{"compound": "Cd2ZnSe3", "space_group": "#119", "method": "PW91", "unit cell volume [Å³]": 333.2, "number of atoms in the cell": 12}
{"compound": "rock-salt barium sulfide", "space_group": "#225", "method": "DFT-PBEsol", "unit-cell volume (8 atoms) [Å³]": 253.8}
{"compound": "Fe5Ag4", "space_group": "#139", "method": "DFT-r2SCAN", "unit cell volume [Å³]": 264.2, "number of atoms in the cell": 18}
{"compound": "Ru2CoAg", "space_group": "#156", "method": "DFT-PBEsol", "unit cell volume (Z = 1) [Å³]": 54.12}
{"compound": "KSi3AsS5", "space_group": "#1", "method": "DFT-r2SCAN", "unit-cell volume [Å³]": 234.1, "number of formula units Z": 1}
{"compound": "Ta2NbVO10", "space_group": "#6", "method": "CHGNet 0.3.0 (machine-learned potential)", "cell volume V (Z = 1) [Å³]": 194.5}
{"compound": "LiV4O8", "space_group": "#12", "method": "r2SCAN+U", "cell volume V (Z = 2) [Å³]": 281.3, "volume per atom [Å³]": 10.82}
{"compound": "LaMgPd2", "space_group": "Fm-3m", "method": "DFT-r2SCAN", "unit cell volume (16 atoms) [Å³]": 338.7, "volume per atom [Å³]": 21.17}
{"compound": "ThCoAu", "space_group": "P63/mmc", "method": "DFT-PBEsol", "volume of the conventional unit cell [Å³]": 122.1, "number of atoms in the cell": 6}
{"compound": "calcium hexafluorotitanate", "space_group": "#225", "method": "DFT-r2SCAN", "unit-cell volume [Å³]": 559.8, "number of atoms in the cell": 32, "volume per atom [Å³]": 17.49}
{"compound": "Mg2LaSmCu4", "space_group": "P-6m2", "method": "MACE-MPA-0 (machine-learned potential)", "conventional cell volume [Å³]": 164.3, "number of atoms in the cell": 8}
{"compound": "AuAlS2", "space_group": "#166", "method": "DFT-r2SCAN", "cell volume (hexagonal axes, 12 atoms) [Å³]": 232.0}
{"compound": "rutile (titanium dioxide)", "method": "MACE-MPA-0 (machine-learned potential)", "unit cell volume [Å³]": 64.08, "number of formula units Z": 2}
{"compound": "phenacite-type germanium nitride", "method": "DFT-r2SCAN", "volume of the unit cell (14 atoms) [Å³]": 172.6}
{"compound": "ZnHgSTe", "space_group": "#25", "method": "DFT (LDA)", "unit-cell volume [Å³]": 101.6, "number of formula units Z": 1}
{"compound": "K2PtAs2", "space_group": "#63", "method": "MACE-MPA-0+D3(BJ) (machine-learned potential)", "remark": "doubtful: it relaxed to a cell whose proportions differ from the given one's by over 8%", "unit cell volume [Å³]": 535.8, "number of atoms in the cell": 20, "volume per atom [Å³]": 26.79}
{"compound": "GePbN2O", "space_group": "#8", "method": "PBEsol+D3(BJ)", "remark": "doubtful: it relaxed to a cell whose proportions differ from the given one's by over 8%", "cell volume V [Å³]": 308.6, "number of formula units Z": 4, "volume per atom [Å³]": 15.43}
{"compound": "Fe2Au6Li", "space_group": "#12", "method": "MACE-MPA-0 (machine-learned potential)", "volume of the conventional unit cell (Z = 2) [Å³]": 294.1}
{"compound": "indium selenoiodide", "space_group": "#12", "method": "DFT (LDA)", "remark": "doubtful: it relaxed to a cell whose proportions differ from the given one's by over 8%", "volume of the unit cell [Å³]": 386.8, "number of atoms in the cell": 12}
{"compound": "W3Sb7", "space_group": "Im-3m", "method": "DFT (LDA)", "cell volume [Å³]": 861.4, "number of formula units Z": 4}
{"compound": "InBBi2", "space_group": "#160", "method": "DFT-PBEsol", "volume of the unit cell (hexagonal axes) [Å³]": 317.1, "number of formula units Z": 3}
{"compound": "CuAgO", "space_group": "Cmme", "method": "DFT-PBEsol", "remark": "doubtful: it relaxed to a cell whose proportions differ from the given one's by over 8%", "conventional cell volume [Å³]": 175.7, "number of formula units Z": 4}
{"compound": "Fe2MnGa", "space_group": "#225", "method": "rev-vdW-DF2", "volume of the unit cell [Å³]": 180.3, "number of atoms in the cell": 16}
{"compound": "zinc-blende AlP", "space_group": "F-43m", "method": "PET-OMAD-S+D3(BJ) (machine-learned potential)", "cell volume V [Å³]": 159.7, "number of atoms in the cell": 8, "volume per atom [Å³]": 19.96}
{"compound": "Ba2SbH", "space_group": "#122", "method": "DFT-PBE", "cell volume (Z = 4) [Å³]": 547.8}
{"compound": "Tl2SBr6", "space_group": "Fm-3m", "method": "DFT-HSE06", "unit cell volume (Z = 4) [Å³]": 1131, "volume per atom [Å³]": 31.42}
{"compound": "Hg3AsS4Cl", "space_group": "#186", "method": "DFT (LDA)", "unit-cell volume (18 atoms) [Å³]": 407.3, "volume per atom [Å³]": 22.63}
{"compound": "HfTcP", "space_group": "#62", "method": "DFT-PBE", "cell volume (Z = 4) [Å³]": 185.8}
{"compound": "Ag2W3Mo3O16", "space_group": "#5", "method": "DFT-r2SCAN", "unit-cell volume (48 atoms) [Å³]": 560.2}
{"compound": "SrHgO2", "space_group": "Pnma", "method": "DFT-r2SCAN", "unit cell volume [Å³]": 253.1, "number of atoms in the cell": 16, "volume per atom [Å³]": 15.82}
{"compound": "V3Si", "space_group": "Fm-3m", "method": "DFT-PBEsol", "conventional cell volume [Å³]": 201.5, "number of atoms in the cell": 16, "volume per atom [Å³]": 12.59}
{"compound": "Hf6GaSb2", "space_group": "#189", "method": "MACE-MPA-0 (machine-learned potential)", "cell volume [Å³]": 188.9, "number of atoms in the cell": 9, "volume per atom [Å³]": 20.99}